DFT results

Q: What does GGA-PBEsol give for Si3Ge2Sn (I-4m2, No. 119) (remark: doubtful: the gap is so narrow that the bands may be crossed or inverted)?
A: The computed minimum direct band gap is 0.123 eV.

Q: What does r²SCAN with spin–orbit coupling give for electron carriers in ZnCdTe2 (Cm, No. 8)?
A: The Seebeck coefficient S at T = 600 K and doping concentration 1e+18 cm⁻³ is -296 μV K⁻¹ and the Seebeck coefficient S at T = 600 K and doping concentration 1e+19 cm⁻³ is -126 μV K⁻¹.

Q: What does HSE give for MoAlBa2O6 (C2/m, No. 12)?
A: The largest unsigned sphere-projected magnetic moment among molybdenum sites is 0.54 Bohr magnetons.

Q: What does vdW-DF2 give for SnGe3 (R3m, No. 160) ((0001)-plane biaxial strain: +0.5%)?
A: The DOS within ~0.2 eV of EF is 0.153 states/eV per atom, the mean magnitude of the group velocity on the Fermi surface is 5.523 10⁵ m/s, the ΔE vs. the undeformed cell is 0.329 meV per atom and the direction-averaged in-plane stress σip (positive for tension) is 0.425 GPa.

Q: What does r²SCAN give for Pd2ThGe2 (I4/mmm, No. 139)?
A: The superconducting gap Δ is 0.11 meV, the λL is 48 nm, the SC coherence length (ξ) is 860 nm, the electronic specific heat coefficient γ including electron-phonon enhancement is 7.3 mJ/(K² mol of formula units), the D(EF) including both spins is 0.42 per eV per atom and the ħω_p is 5.0 eV.

Task: estimate the GGA-PBEsol result for a (10-10) slab of CrZrGe (P-62m, No. 189) (17.5 Å thin film).
Answer: ⟨dNN⟩ 2.576 Å, separation of the film's two opposite outermost atomic planes 16.10 Å and minimum nearest-neighbour distance 2.429 Å

Q: What does r²SCAN+rVV10 with HSE06 band edges give for Sr incorporated on the Rb sublattice in Tl2Rb3I5 (C2/m, No. 12) (on the 4i (0.2, 0, 0.8) site) (remark: further charges may be stable)?
A: The number of singly occupied orbitals in the +1 charge state is 0.00 and the number of singly occupied orbitals in the 0 charge state is 1.

Q: What does r²SCAN give for BiGd3O3 (C2/m, No. 12)?
A: The ρ_calc is 8.81 g/cc, the energy relative to competing phases is 8 meV per atom and the energy of cohesion is 6.23 eV atom⁻¹.

Q: What does r²SCAN with HSE06 band edges give for N on O's site in scheelite-type ScVO4 (I41/a) (remark: further charges may be stable)?
A: The no-phonon line energy for electron trapping by the defect in charge state 0 is 2.14 eV, the Franck-Condon shift dFC for capture of an electron by a center of charge 0 is 0.91 eV, the ⟨ħω⟩ (e⁻ capture, initial q = 0) is 72 meV, the lower bound on the Huang–Rhys factor S for electron capture in charge state 0 is 12.5, the classical barrier for nonradiative electron capture in the 0 charge state is 0.42 eV and the Eem (radiative e⁻ capture, initial charge 0) is 1.23 eV.

Q: What does r²SCAN give for HfTaW (Imma)?
A: The ΔHf is -0.07 eV atom⁻¹.

Q: What does classical Monte Carlo in a field (on HSE06's couplings and r²SCAN+U's moments) give for Zn2V4O9 (P-1)?
A: The peak volumetric MCE entropy change (ΔB = 5 T) is 42 mJ/(cm³ K) and the peak specific magnetic entropy change (ΔB = 5 T) is 7.9 J/(kg K).

Q: What does r²SCAN+U give for SrCaFe2O5 (Pna21)?
A: The strontium electric field gradient (Vzz) is 4.22 ×10²¹ V/m², the electric field gradient asymmetry η at the strontium nucleus is 0.33, the magnitude of e²qQ/h at the Sr site is 31.1 MHz, the highest pure quadrupole resonance frequency of strontium is 5.14 MHz, the calcium electric field gradient (Vzz) is 2.59 ×10²¹ V/m² and the electric field gradient asymmetry η at the calcium nucleus is 0.23.

Q: What does HSE12s give for IrV2 (I4/mmm, No. 139)?
A: The computed Eg is 0.00 eV.
Measurements on IrV2 (phase not stated) find a band gap of 0 eV (a metal, no gap).

Q: What does r²SCAN+rVV10 give for the (011) surface of ZnSb2F12 (P-1) (ending in F over F and F, from the bulk band edges)?
A: The surface ionization potential is 11.47 eV.

Task: estimate the r²SCAN result for RhMgY (Pnma, No. 62).
Answer: Drude plasma energy ħΩ_p 3.76 eV, square root of the mean-square Fermi velocity 4.74 ×10⁵ m/s, ρ·λ 17.9 ×10⁻¹⁶ Ω m², plasma frequency along the direction where it is lowest 3.40 eV, plasma frequency along the direction where it is highest 4.12 eV and resistivity scaling figure of merit ρλ for the best axis 14.2 ×10⁻¹⁶ Ω m²

Task: estimate the r²SCAN+rVV10 result for CaSb2F8 (C2/m, No. 12) (remark: without LO-TO splitting).
Answer: highest Γ-point phonon frequency 546 cm⁻¹

Q: What does HSE06 with spin–orbit coupling give for IrSbAs (P21/c, No. 14)?
A: The intrinsic conductivity normalised by the scattering time τ along the axis of highest σ at 600 K is 0.00012 ×10¹⁸ per Ω m s, the intrinsic conductivity normalised by the scattering time τ along the axis of highest σ at 900 K is 0.013 ×10¹⁸ per Ω m s, the second-largest principal value of intrinsic σ/τ at 600 K is 6.9e-05 ×10¹⁸ per Ω m s, the second-largest principal value of intrinsic σ/τ at 900 K is 0.0080 ×10¹⁸ per Ω m s, the undoped electrical conductivity over relaxation time along the third principal axis at 600 K is 4e-05 ×10¹⁸ per Ω m s and the undoped electrical conductivity over relaxation time along the third principal axis at 900 K is 0.0053 ×10¹⁸ per Ω m s.

Q: What does r²SCAN with spin–orbit coupling give for GaZn2AgSe4 (Pm, No. 6) (remark: The undoped crystal's own electrons and holes change the coefficient by 10 μV/K or more up to 10¹⁹ per cm³ at 300 K, up to 10²⁰ at 600 K and up to 10²⁰ at 900 K, and the second set's often at heavier doping and lower temperature too. Those values, of which some even have their sign reversed, hang on the gap, and on giving electrons and holes the same relaxation time. r2SCAN usually makes a gap too narrow. HSE06 gives these bands a gap of 0.53 eV)?
A: The S (undoped, 300 K) is -56 μV K⁻¹, the S (undoped, 600 K) is -59 μV K⁻¹ and the S (undoped, 900 K) is -64 μV K⁻¹.

Q: What does SevenNet-0+D3(BJ) (machine-learned potential) give for Fe substituting for Zn (site 1 of 3) in CdZn5Se6 (C222) (1 in 10)?
A: The energy of substitution is 1.31 eV.

Task: estimate the HSE result for Cr3SBr4Cl3 (P3m1, No. 156).
Answer: computed minimum direct band gap 2.84 eV

Q: What does r²SCAN give for Hf4AgIn (Cmmm)?
A: The bulk elastic modulus is 105 GPa.

Task: estimate the r²SCAN+U result for CaCoAsO5H (P212121, No. 19).
Answer: formation energy relative to the convex hull 0.0 meV per atom and ρ_calc 4.24 g/cc
As measured, it has a density of 4.24 g/cm³ (cobaltaustinite, calculated from X-ray cell).

Task: estimate the HSE result for Si5Ge4Sn (Imm2, No. 44).
Answer: computed minimum direct band gap 0.611 eV

Q: What does SevenNet-0 (machine-learned potential) give for FeZr2Si3 (P63/mmc, No. 194)?
A: The average volume per atom is 14.6 A^3/atom.

Q: What does r²SCAN give for PtZr3 (Pm-3n, No. 223)?
A: The elastic constant C11 is 221 GPa, the elastic constant C12 is 95.6 GPa and the elastic constant C44 is 17.7 GPa.

Task: estimate the r²SCAN result for Mo2WV2 (C2/m, No. 12).
Answer: vanadium 3d density of states at the Fermi energy per eV per vanadium atom 0.65, tungsten 5d density of states at the Fermi energy per eV per tungsten atom 0.31 and molybdenum 4d density of states at the Fermi energy per eV per molybdenum atom 0.28

Q: What does r²SCAN give for Sr7HfB6O18 (R-3, No. 148)?
A: The vibrational frequency with the highest IR intensity is 1155 cm⁻¹, the maximum IR mode intensity is 6701 km/mol, the ΣI_IR is 24577 km/mol and the highest infrared-active longitudinal optical mode frequency is 1390 cm⁻¹.

Q: What does r²SCAN give for Au4Pt2Ca (I4/mmm, No. 139) (+2.4% uniaxial strain parallel to [110])?
A: The computed Eg is 0.00 eV.

Task: estimate the r²SCAN with spin–orbit coupling result for valence-band holes in CuY3SiS7 (P63, No. 173).
Answer: Seebeck coefficient S at T = 900 K and doping concentration 1e+18 cm⁻³ 730 μV K⁻¹, Seebeck coefficient S at T = 900 K and doping concentration 1e+19 cm⁻³ 532 μV K⁻¹, Seebeck coefficient S at T = 900 K and doping concentration 1e+20 cm⁻³ 335 μV K⁻¹ and Seebeck coefficient S at T = 900 K and doping concentration 1e+21 cm⁻³ 145 μV K⁻¹

Task: estimate the r²SCAN+rVV10 result for C6H2ClLi2N9 (P1, No. 1).
Answer: computed Eg 3.10 eV

Q: What does r²SCAN give for TaZrC (P3m1) (remark: without LO-TO splitting)?
A: The highest Γ-point phonon frequency is 588 cm⁻¹.

Task: estimate the r²SCAN result for InCu4Ho (F-43m, No. 216).
Answer: DOS at EF 0.052 per eV per atom